Crystal  Symmetry  Case  Functional  Result
lutecium (Lu)  P6₃/mmc, #194  -  MS2  density of states within about 0.2 eV of the Fermi energy 1.609 states/eV per atom; mean Fermi speed 3.109 10⁵ m/s
KBaPo₃  Cmcm, #63  -  r²SCAN+rVV10  net magnetic moment μ 0.00 μB/atom
PdRh₂TiTe₆  P3̄1c, #163  nonmagnetic calculation  r²SCAN  E_f -0.51 eV per atom
AlPS4  I222  -  r²SCAN+rVV10  E_f -0.68 eV per atom